First-principles data

crystal & space group & system & method & remark & result & measured \\
\hline
SrSn2SbAs & C2/m & - & HSE & - & ΔH$_{f}$ -0.51 eV per atom & - \\
alpha-quartz SiO2 & P3221 & C on O's site next to F on O's site & PBE0 & C_O–F_O(+1) has rearranged away from the named sites & complex binding energy (C$_{O}^{×}$ + F$_{O}^{•}$ ⇌ (C$_{O}$-F$_{O}$)$^{•}$, energy cost of separating the pair) 0.57 eV & - \\
Ba$_{6}$Y$_{2}$PtRu$_{3}$O$_{18}$ & P3m1 & - & r²SCAN shifted to the HSE06 gap & - & calculated offset of the absorption onset above the band gap 0.25 eV; direct-transition absorption onset at α = 10 × 10⁴ cm⁻¹ 2.40 eV; direct absorption coefficient at 589 nm 3.8 per μm; ideal solar cell efficiency η (thickness L = 0.5 μm, direct absorption) 24.9 % & - \\
β-zinc orthoarsenite & - & - & r²SCAN & - & mean Zn on-site force constant 179 N/m; mean As on-site force constant 413 N/m; mean O on-site force constant 234 N/m & - \\
Ca$_{2}$MgGa$_{3}$Al$_{4}$ & P-4m2 & - & r²SCAN & - & abs(C$_{Q}$) for Mg 6.99 MHz; frequency of the uppermost Mg NQR line 2.10 MHz & - \\
Sr$_{3}$ZrTi$_{2}$O$_{9}$ & C2/m & - & r²SCAN shifted to the HSE06 gap & - & static index of refraction (electronic only) 2.13; electronic part of the relative permittivity (ε$_{el}$) 4.56; 589 nm refractive index 2.20; optical anisotropy Δn in the long-wavelength limit 0.006; birefringence Δn at 589 nm 0.006; Abbe number (ν$_{d}$) 23 & - \\
β-GaS & P63/mmc & +1% uniaxial strain along [11-20] & rVV10 & without LO-TO splitting & highest phonon wavenumber at q = 0 (without LO–TO splitting) 341 cm^-1 & unstrained GaS (β, P63/mmc): highest zone-centre phonon = 359.9 cm⁻¹ (298 K, A1g mode, Raman) \\
Na$_{2}$BeGeO$_{4}$ & P2$_{1}$/c & (10-2) surface, outermost layer Na, subsurface O, from the bulk band edges & r²SCAN & - & surface ionization potential (IP) 5.58 eV & - \\